* Ba₂TaWO₆ (space group #225): r2SCAN+U root-mean-square displacement of Ba along one axis at 298 K 0.076 Å, root-mean-square displacement of Ta along one axis at 298 K 0.050 Å, root-mean-square displacement of W along one axis at 298 K 0.048 Å, root-mean-square displacement of O along one axis at 298 K 0.081 Å